RbPa(BO3)2 in C2/c
functional: r²SCAN
density-of-states mass of conduction electrons: 44 mₑ
N$_c$ at 300 K: 7.2e+21 per cm³
energy separation between the two lowest conduction bands: 0.00 eV
hole effective mass m$_p$*: 4.1 mₑ
density of states effective mass of holes: 11 mₑ
N$_v$ at 300 K: 9.3e+20 per cm³